According to r2SCAN, rhombohedral Li1 Se2 Y1 (#166) has a vibrational free energy (50 K) of 27 meV/atom, a vibrational free energy (100 K) of 23 meV/atom, a vibrational free energy (200 K) of 2 meV/atom, a vibrational free energy (298 K) of -30 meV/atom, a vibrational free energy (600 K) of -172 meV/atom and a vibrational free energy (1000 K) of -420 meV/atom. At the r2SCAN level, monoclinic Cl6 Na3 Sc1 (#14) shows a vibrational free energy (50 K) of 28 meV/atom, a vibrational free energy (100 K) of 23 meV/atom, a vibrational free energy (200 K) of 1 meV/atom, a vibrational free energy (298 K) of -32 meV/atom, a vibrational free energy (600 K) of -176 meV/atom and a vibrational free energy (1000 K) of -426 meV/atom. According to r2SCAN, orthorhombic Eu1 F6 K2 (#71) has a vibrational free energy (50 K) of 39 meV/atom, a vibrational free energy (100 K) of 36 meV/atom, a vibrational free energy (200 K) of 21 meV/atom, a vibrational free energy (298 K) of -4 meV/atom, a vibrational free energy (600 K) of -123 meV/atom and a vibrational free energy (1000 K) of -340 meV/atom. At the r2SCAN level, hexagonal Hf1 N2 Zr1 (#194) shows a vibrational free energy (50 K) of 65 meV/atom, a vibrational free energy (100 K) of 64 meV/atom, a vibrational free energy (200 K) of 56 meV/atom, a vibrational free energy (298 K) of 40 meV/atom, a vibrational free energy (600 K) of -45 meV/atom and a vibrational free energy (1000 K) of -214 meV/atom. At the r2SCAN level, hexagonal C2 Ga1 Ti3 (#194) shows a vibrational free energy (50 K) of 69 meV/atom, a vibrational free energy (100 K) of 68 meV/atom, a vibrational free energy (200 K) of 60 meV/atom, a vibrational free energy (298 K) of 44 meV/atom, a vibrational free energy (600 K) of -38 meV/atom and a vibrational free energy (1000 K) of -202 meV/atom. According to r2SCAN, hexagonal Ca3 Ga1 Na3 P4 (#186) has a vibrational free energy (50 K) of 34 meV/atom, a vibrational free energy (100 K) of 31 meV/atom, a vibrational free energy (200 K) of 14 meV/atom, a vibrational free energy (298 K) of -13 meV/atom, a vibrational free energy (600 K) of -139 meV/atom and a vibrational free energy (1000 K) of -365 meV/atom. According to r²SCAN+rVV10, Sr2ScGaSe5 (Cmc21) has a vibrational free energy (50 K) of 26 meV/atom, a vibrational free energy (100 K) of 21 meV/atom, a vibrational free energy (200 K) of -2 meV/atom, a vibrational free energy (298 K) of -36 meV/atom, a vibrational free energy (600 K) of -183 meV/atom and a vibrational free energy (1000 K) of -438 meV/atom. At the r²SCAN+rVV10 level, monoclinic Ag1 In1 Mg1 Se3 (#8) shows a vibrational free energy (50 K) of 25 meV/atom, a vibrational free energy (100 K) of 19 meV/atom, a vibrational free energy (200 K) of -7 meV/atom, a vibrational free energy (298 K) of -44 meV/atom, a vibrational free energy (600 K) of -200 meV/atom and a vibrational free energy (1000 K) of -466 meV/atom. At the r2SCAN level, PbFCl-type strontium fluoride chloride shows a vibrational free energy (50 K) of 33 meV/atom, a vibrational free energy (100 K) of 30 meV/atom, a vibrational free energy (200 K) of 13 meV/atom, a vibrational free energy (298 K) of -15 meV/atom, a vibrational free energy (600 K) of -143 meV/atom and a vibrational free energy (1000 K) of -372 meV/atom. According to r2SCAN, hexagonal elpasolite Cs2NaAlF6 (R-3m) has a vibrational free energy (50 K) of 46 meV/atom, a vibrational free energy (100 K) of 42 meV/atom, a vibrational free energy (200 K) of 27 meV/atom, a vibrational free energy (298 K) of 2 meV/atom, a vibrational free energy (600 K) of -115 meV/atom and a vibrational free energy (1000 K) of -327 meV/atom. At the r2SCAN level, tetragonal Ba1 O5 Pr2 Zn1 (#140) shows a vibrational free energy (50 K) of 48 meV/atom, a vibrational free energy (100 K) of 45 meV/atom, a vibrational free energy (200 K) of 31 meV/atom, a vibrational free energy (298 K) of 8 meV/atom, a vibrational free energy (600 K) of -102 meV/atom and a vibrational free energy (1000 K) of -306 meV/atom. At the r2SCAN level, monoclinic Ga2 Ge1 Mg1 O6 (#15) shows a vibrational free energy (50 K) of 73 meV/atom, a vibrational free energy (100 K) of 71 meV/atom, a vibrational free energy (200 K) of 63 meV/atom, a vibrational free energy (298 K) of 48 meV/atom, a vibrational free energy (600 K) of -33 meV/atom and a vibrational free energy (1000 K) of -196 meV/atom. According to r2SCAN, orthorhombic O16 Ru7 Ti1 (#71) has a vibrational free energy (50 K) of 73 meV/atom, a vibrational free energy (100 K) of 72 meV/atom, a vibrational free energy (200 K) of 65 meV/atom, a vibrational free energy (298 K) of 52 meV/atom, a vibrational free energy (600 K) of -23 meV/atom and a vibrational free energy (1000 K) of -178 meV/atom. At the r2SCAN level, tetragonal Cu2 Ge2 Sr1 (#139) shows a vibrational free energy (50 K) of 25 meV/atom, a vibrational free energy (100 K) of 21 meV/atom, a vibrational free energy (200 K) of -1 meV/atom, a vibrational free energy (298 K) of -34 meV/atom, a vibrational free energy (600 K) of -180 meV/atom and a vibrational free energy (1000 K) of -433 meV/atom. At the r²SCAN+rVV10 level, monoclinic P5 Sb1 (#8) shows a vibrational free energy (50 K) of 46 meV/atom, a vibrational free energy (100 K) of 42 meV/atom, a vibrational free energy (200 K) of 27 meV/atom, a vibrational free energy (600 K) of -112 meV/atom and a vibrational free energy (1000 K) of -323 meV/atom. According to r2SCAN, monoclinic B5 H2 In1 O10 (#5) has a vibrational free energy (50 K) of 138 meV/atom, a vibrational free energy (100 K) of 137 meV/atom, a vibrational free energy (200 K) of 134 meV/atom, a vibrational free energy (298 K) of 127 meV/atom, a vibrational free energy (600 K) of 82 meV/atom and a vibrational free energy (1000 K) of -21 meV/atom. According to r2SCAN, CuSCN (P63mc) has a vibrational free energy (50 K) of 78 meV/atom, a vibrational free energy (100 K) of 75 meV/atom, a vibrational free energy (200 K) of 61 meV/atom, a vibrational free energy (298 K) of 38 meV/atom, a vibrational free energy (600 K) of -68 meV/atom and a vibrational free energy (1000 K) of -261 meV/atom. At the r²SCAN+U level, trigonal Mn1 O6 Pt1 Te1 (#163) shows a vibrational free energy (50 K) of 72 meV/atom, a vibrational free energy (100 K) of 71 meV/atom, a vibrational free energy (200 K) of 63 meV/atom, a vibrational free energy (298 K) of 48 meV/atom, a vibrational free energy (600 K) of -31 meV/atom and a vibrational free energy (1000 K) of -192 meV/atom. At the r²SCAN+rVV10 level, tetragonal Al1 Cu2 In1 Te4 (#82) shows a vibrational free energy (50 K) of 25 meV/atom, a vibrational free energy (100 K) of 18 meV/atom, a vibrational free energy (200 K) of -7 meV/atom, a vibrational free energy (298 K) of -43 meV/atom, a vibrational free energy (600 K) of -198 meV/atom and a vibrational free energy (1000 K) of -463 meV/atom. According to r2SCAN, orthorhombic strontium lutetium oxide (#62) has a vibrational free energy (50 K) of 53 meV/atom, a vibrational free energy (100 K) of 50 meV/atom, a vibrational free energy (200 K) of 39 meV/atom, a vibrational free energy (298 K) of 18 meV/atom, a vibrational free energy (600 K) of -83 meV/atom and a vibrational free energy (1000 K) of -275 meV/atom. At the r²SCAN+rVV10 level, cubic Au3 Bi4 Sm3 (#220) shows a vibrational free energy (50 K) of 15 meV/atom, a vibrational free energy (100 K) of 6 meV/atom, a vibrational free energy (200 K) of -26 meV/atom, a vibrational free energy (298 K) of -71 meV/atom, a vibrational free energy (600 K) of -251 meV/atom and a vibrational free energy (1000 K) of -551 meV/atom. At the r²SCAN+U level, Mo2Si4O7(PO4)4 (P-1) shows a vibrational free energy (50 K) of 99 meV/atom, a vibrational free energy (100 K) of 98 meV/atom, a vibrational free energy (200 K) of 91 meV/atom, a vibrational free energy (298 K) of 77 meV/atom, a vibrational free energy (600 K) of 7 meV/atom and a vibrational free energy (1000 K) of -136 meV/atom. According to r2SCAN, luzonite-type InGa₃P₄ has a vibrational free energy (50 K) of 44 meV/atom, a vibrational free energy (100 K) of 41 meV/atom, a vibrational free energy (200 K) of 27 meV/atom, a vibrational free energy (298 K) of 3 meV/atom, a vibrational free energy (600 K) of -110 meV/atom and a vibrational free energy (1000 K) of -318 meV/atom. According to r²SCAN+rVV10, Sr6Te3Se2S (C2/m) has a vibrational free energy (50 K) of 20 meV/atom, a vibrational free energy (100 K) of 14 meV/atom, a vibrational free energy (200 K) of -12 meV/atom, a vibrational free energy (298 K) of -50 meV/atom, a vibrational free energy (600 K) of -210 meV/atom and a vibrational free energy (1000 K) of -483 meV/atom. At the r2SCAN level, titanite-type CaGe2O5 (C2/c) shows a vibrational free energy (50 K) of 75 meV/atom, a vibrational free energy (100 K) of 74 meV/atom, a vibrational free energy (200 K) of 66 meV/atom, a vibrational free energy (298 K) of 52 meV/atom, a vibrational free energy (600 K) of -25 meV/atom and a vibrational free energy (1000 K) of -182 meV/atom. At the r2SCAN level, rhombohedral Ce1 Li8 O6 (#148) shows a vibrational free energy (50 K) of 71 meV/atom, a vibrational free energy (100 K) of 70 meV/atom, a vibrational free energy (200 K) of 64 meV/atom, a vibrational free energy (298 K) of 51 meV/atom, a vibrational free energy (600 K) of -25 meV/atom and a vibrational free energy (1000 K) of -180 meV/atom. According to r2SCAN, magnesiotaaffeite-2N'2S (Mg₃BeAl₈O₁₆) has a vibrational free energy (50 K) of 91 meV/atom, a vibrational free energy (100 K) of 91 meV/atom, a vibrational free energy (200 K) of 88 meV/atom, a vibrational free energy (298 K) of 79 meV/atom, a vibrational free energy (600 K) of 23 meV/atom and a vibrational free energy (1000 K) of -105 meV/atom. At the r2SCAN level, monoclinic Li1 O12 P4 Sm1 (#15) shows a vibrational free energy (50 K) of 98 meV/atom, a vibrational free energy (100 K) of 97 meV/atom, a vibrational free energy (200 K) of 90 meV/atom, a vibrational free energy (298 K) of 77 meV/atom, a vibrational free energy (600 K) of 7 meV/atom and a vibrational free energy (1000 K) of -136 meV/atom. At the r²SCAN+rVV10 level, rhombohedral Cs1 I8 K3 Rb4 (#166) shows a vibrational free energy (50 K) of 9 meV/atom, a vibrational free energy (100 K) of -3 meV/atom, a vibrational free energy (200 K) of -43 meV/atom, a vibrational free energy (298 K) of -96 meV/atom, a vibrational free energy (600 K) of -302 meV/atom and a vibrational free energy (1000 K) of -635 meV/atom. According to r2SCAN, monoclinic Ca3 Ga2 P4 (#15) has a vibrational free energy (50 K) of 38 meV/atom, a vibrational free energy (100 K) of 35 meV/atom, a vibrational free energy (200 K) of 19 meV/atom, a vibrational free energy (298 K) of -6 meV/atom, a vibrational free energy (600 K) of -126 meV/atom and a vibrational free energy (1000 K) of -344 meV/atom. At the r²SCAN+rVV10 level, tetragonal Br4 Cs2 I2 Nb1 (#139) shows a vibrational free energy (50 K) of 14 meV/atom, a vibrational free energy (100 K) of 3 meV/atom, a vibrational free energy (200 K) of -33 meV/atom, a vibrational free energy (298 K) of -81 meV/atom, a vibrational free energy (600 K) of -273 meV/atom and a vibrational free energy (1000 K) of -587 meV/atom. At the r2SCAN level, trigonal discandium carbide (#164) shows a vibrational free energy (50 K) of 56 meV/atom, a vibrational free energy (100 K) of 55 meV/atom, a vibrational free energy (200 K) of 45 meV/atom, a vibrational free energy (298 K) of 28 meV/atom, a vibrational free energy (600 K) of -64 meV/atom and a vibrational free energy (1000 K) of -242 meV/atom.